AgTcO$_{4}$(101) covered by Ag$_{3}$Sn(100) / r2SCAN+rVV10 / shortest film–substrate distance: 2.34 Å / interface dipole potential step ΔV: -0.58 eV